Simulation summary

Q: What does PBEsol give for Cs2Rh2NiS4 [Cm]?
A: The relative energy vs. Fmmm ordering is -10.73 meV/atom.